Q: What does GGA-PBEsol give for Sr2PbSnO6 (strontium lead tin oxide) (P2_1/c, #14)?
A: The cell volume V is 279.2 Å³, the number of atoms in the cell is 20 and the volume per atom is 13.96 Å³.

Task: estimate the LDA result for RbMg4PAs2 (P4/mmm).
Answer: cell volume V (8 atoms) 190.4 Å³ and volume per atom 23.81 Å³

Q: What does r²SCAN give for AlTaC2 (aluminum tantalum carbide) (R-3m, #166)?
A: The cell volume V (hexagonal axes, 12 atoms) is 125.2 Å³.

Task: estimate the r2SCAN+D3(BJ) result for CuAu3F8 (copper gold fluoride) (C2/m, #12).
Answer: cell volume V 341.3 Å³ and number of atoms in the cell 24

Task: estimate the r2SCAN+U result for LiAgCrF6 (lithium silver chromium fluoride) (C2, #5).
Answer: cell volume V 213.7 Å³ and number of atoms in the cell 18

Q: What does MACE-MPA-0 (machine-learned potential) give for Lu2GeTe (I-42d)?
A: The cell volume V (Z = 4) is 568.1 Å³.

Q: What does LDA give for InAs (indium arsenide) (P4/nmm, #129)?
A: The cell volume V is 91.33 Å³ and the number of formula units Z is 2.

Q: What does r²SCAN give for intermetallic ScAg5 (P-62m, #189)?
A: The cell volume V (6 atoms) is 107.1 Å³.

Q: What does GGA-PBE give for intermetallic BaSrPt (F-43m, #216)?
A: The cell volume V is 437.0 Å³ and the number of formula units Z is 4.

Q: What does r²SCAN give for BaCdOS (P6_3mc, #186)?
A: The cell volume V is 191.2 Å³ and the number of formula units Z is 2.

Task: estimate the HSE06+D3 result for C16H28CuN2O2 (C2/c, #15).
Answer: cell volume V (196 atoms) 1700 Å³ and volume per atom 8.672 Å³

Q: What does rigid-ion Morse (force field) give for ZrTiO4 (zirconium titanium oxide) (Pmn2_1, #31)?
A: The cell volume V is 231.6 Å³, the number of atoms in the cell is 12 and the volume per atom is 19.30 Å³.

Q: What does r²SCAN give for URuAsO (P4/nmm, #129)?
A: The cell volume V (Z = 2) is 130.5 Å³ and the volume per atom is 16.31 Å³.

Task: estimate the r2SCAN+rVV10 result for C10H10Cl4N4Zn (C2/c).
Answer: cell volume V (Z = 4) 1385 Å³

Q: What does r²SCAN give for K3OBr (Pm-3m)?
A: The cell volume V (5 atoms) is 139.8 Å³.

Task: estimate the GGA-PBEsol result for CsAu3S2 (P-3m1).
Answer: cell volume V 171.9 Å³, number of formula units Z 1 and volume per atom 28.64 Å³

Task: estimate the r2SCAN+D3 result for Ba4Ag3Ge20 (barium silver germanide) (Pm-3n, #223).
Answer: cell volume V 1265 Å³ and number of formula units Z 2

Q: What does GGA-PBEsol give for YCuAsP (P4/nmm, #129)?
A: The cell volume V (Z = 2) is 137.7 Å³.

Q: What does r2SCAN+rVV10 give for Cs2SrZn2S4 (cesium strontium zinc sulfide) (C2/m, #12)?
A: The cell volume V (18 atoms) is 493.9 Å³.

Q: What does rev-vdW-DF2 give for Hf2TiSnS4Se4 (C2/m, #12)?
A: The cell volume V (Z = 2) is 558.4 Å³ and the volume per atom is 23.27 Å³.

Q: What does r²SCAN give for Pd2O3 (palladium oxide) (P2/m, #10)?
A: The cell volume V (Z = 2) is 112.2 Å³ and the volume per atom is 11.22 Å³.

Q: What does HSE give for intermetallic Sc3Co6In2Ga (C2/m, #12)?
A: The cell volume V is 335.9 Å³ and the number of formula units Z is 2.

Task: estimate the r²SCAN result for Li13MgO6(PO4) (P-4, #81).
Answer: cell volume V 238.2 Å³, number of formula units Z 1 and volume per atom 9.530 Å³

Task: estimate the rMS-RPBEl result for intermetallic CaMg5AlIn (C2/c, #15).
Answer: cell volume V 782.4 Å³ and number of formula units Z 4

Task: estimate the r2SCAN+rVV10 result for (BCl3)(BI2Cl) (Pm, #6).
Answer: cell volume V 253.1 Å³, number of formula units Z 1 and volume per atom 31.64 Å³

Q: What does r2SCAN+rVV10 give for La2TeSeF2 (Amm2, #38)?
A: The cell volume V is 270.6 Å³ and the number of formula units Z is 2.

Task: estimate the r²SCAN result for Nb5B3C (Cmcm, #63).
Answer: cell volume V (36 atoms) 442.8 Å³

Q: What does PET-OMat-S (machine-learned potential) give for intermetallic Ca4Zn2Ni3Ru (Cm, #8)?
A: The cell volume V (Z = 2) is 392.0 Å³.

Q: What does MACE-MPA-0 (machine-learned potential) give for Cd2Hg8S8TeSe (Pm, #6)?
A: The cell volume V is 565.7 Å³, the number of atoms in the cell is 20 and the volume per atom is 28.29 Å³.

Q: What does HSE give for Sr2AuO2Cl (R-3m)?
A: The cell volume V (hexagonal axes) is 401.2 Å³ and the number of formula units Z is 3.

Task: estimate the HSEsol result for spinel CdSc2S4.
Answer: cell volume V (56 atoms) 1216 Å³

Task: estimate the revPBE result for Pb3(B3O7)(NO3) (Pnma) (remark: it relaxed far from the starting structure).
Answer: cell volume V 1051 Å³, number of formula units Z 4 and volume per atom 15.46 Å³